{"compound": "anorthite (CaAl2Si2O8)", "space_group": "P-1", "system": "nitrogen substituting for oxygen, Wyckoff 2i, x = 0.01, y = 0.07, z = 0.33, growth conditions giving the defect its lowest formation energy", "method": "r2SCAN with HSE06 band edges", "formation energy with Fermi level at valence band top (charge +3) [eV]": -0.37, "formation energy with Fermi level at valence band top (charge +2) [eV]": 0.62, "formation energy with Fermi level at valence band top (charge 0) [eV]": 2.48, "formation energy with Fermi level at valence band top (charge -1) [eV]": 5.79}